According to r2SCAN, TaNbFe₂ (No. 123) has a ρλ along the worst axis of 9.09 ×10⁻¹⁶ Ω m² and a transport spin polarization of 57 %.
At the r2SCAN level, Hf4NiPt3 (Pm) shows a ρλ along the worst axis of 20.5 ×10⁻¹⁶ Ω m².
At the r2SCAN level, Ca2Pt3Ge2 (C2/m) shows a ρλ along the worst axis of 51.4 ×10⁻¹⁶ Ω m².
At the r2SCAN level, CoRh₃ (No. 187) shows a ρλ along the worst axis of 15.3 ×10⁻¹⁶ Ω m².
At the r2SCAN level, Rh₅In₆ (No. 71) shows a ρλ along the worst axis of 29.3 ×10⁻¹⁶ Ω m².
At the r2SCAN level, Ca₃PdGa₃ (No. 12) shows a ρλ along the worst axis of 44.2 ×10⁻¹⁶ Ω m².
According to r²SCAN+rVV10, La₃AuN (No. 127) has a ρλ along the worst axis of 20.7 ×10⁻¹⁶ Ω m².
According to r2SCAN, IrAu₄Zn₅ (No. 123) has a ρλ along the worst axis of 13.5 ×10⁻¹⁶ Ω m².
According to r2SCAN, Ag14AuAl (Amm2) has a ρλ along the worst axis of 12.3 ×10⁻¹⁶ Ω m².
According to r2SCAN, AgAu₂In₂ (No. 127) has a ρλ along the worst axis of 14.5 ×10⁻¹⁶ Ω m².
According to r2SCAN, Y₆Rh₅Ga (No. 71) has a ρλ along the worst axis of 18.6 ×10⁻¹⁶ Ω m².
According to r2SCAN, Hf₄SiC₂S (No. 187) has a ρλ along the worst axis of 36.6 ×10⁻¹⁶ Ω m².
According to r2SCAN, Li2MgSbS4 (Imma) has a ρλ along the worst axis of 37.5 ×10⁻¹⁶ Ω m².
At the r²SCAN+rVV10 level, LaMnC (No. 129) shows a ρλ along the worst axis of 26.9 ×10⁻¹⁶ Ω m² and a transport spin polarization of -23 %.
At the r2SCAN level, Mg₈Pd₂Au (No. 71) shows a ρλ along the worst axis of 19.0 ×10⁻¹⁶ Ω m².
According to r2SCAN, Ag₆MoF₁₂ (No. 148) has a ρλ along the worst axis of 150 ×10⁻¹⁶ Ω m² and a transport spin polarization of 99 %.
According to r2SCAN, Ni₃Ga (No. 139) has a ρλ along the worst axis of 9.13 ×10⁻¹⁶ Ω m² and a transport spin polarization of 50 %.
According to r2SCAN, CuGa2Se4 (P-42m) has a ρλ along the worst axis of 41.8 ×10⁻¹⁶ Ω m².
According to r2SCAN, AlIrO₄ (No. 65) has a ρλ along the worst axis of 980 ×10⁻¹⁶ Ω m².
At the r2SCAN level, NiCoSb2S2 (P21) shows a ρλ along the worst axis of 80.1 ×10⁻¹⁶ Ω m² and a transport spin polarization of 100 %.
According to r2SCAN, Mg₈Au₂In (No. 12) has a ρλ along the worst axis of 18.6 ×10⁻¹⁶ Ω m².
According to r2SCAN, Ca₂PdAg₃ (No. 8) has a ρλ along the worst axis of 23.0 ×10⁻¹⁶ Ω m².
According to r2SCAN, MgHfPd₂Cu₂Al₂ (No. 115) has a ρλ along the worst axis of 15.4 ×10⁻¹⁶ Ω m².
At the r2SCAN level, NpCoBeP₂ (No. 119) shows a ρλ along the worst axis of 17.7 ×10⁻¹⁶ Ω m² and a transport spin polarization of -41 %.
At the r2SCAN level, Ce₂HfVN₅ (No. 36) shows a ρλ along the worst axis of 130 ×10⁻¹⁶ Ω m² and a transport spin polarization of 5 %.
According to r2SCAN, Y₂Sc₄Au₃C₃ (No. 15) has a ρλ along the worst axis of 29.5 ×10⁻¹⁶ Ω m² and a transport spin polarization of -3 %.
At the r2SCAN level, LaCoNiAs2 (P4/nmm) shows a ρλ along the worst axis of 27.2 ×10⁻¹⁶ Ω m² and a transport spin polarization of 12 %.
According to r2SCAN, Ba₃Pd₂Ga₃ (No. 63) has a ρλ along the worst axis of 44.9 ×10⁻¹⁶ Ω m².
According to r2SCAN, SrAu2Zn6 (P4/mmm) has a ρλ along the worst axis of 20.8 ×10⁻¹⁶ Ω m².
At the r2SCAN level, CaCu5-type LaNi₅ shows a ρλ along the worst axis of 14.4 ×10⁻¹⁶ Ω m² and a transport spin polarization of 7 %.
According to r2SCAN, ThCu₄Al₈ (No. 139) has a ρλ along the worst axis of 16.9 ×10⁻¹⁶ Ω m².
At the r2SCAN level, Cu₂InSeS₂ (No. 9) shows a ρλ along the worst axis of 31.8 ×10⁻¹⁶ Ω m².